First-principles data

Calculations on Zn2Te3O8 (C2/c, no. 15) with r2SCAN+rVV10, harmonic, at constant volume yield a r²SCAN-calculated harmonic lattice heat capacity Cv at 298 K of 254 J/(mol K).